Simulation summary

Calculations on hexagonal ScTiB4 (P6/mmm) with r2SCAN yield a net magnetic moment of 0.00 μB/formula unit.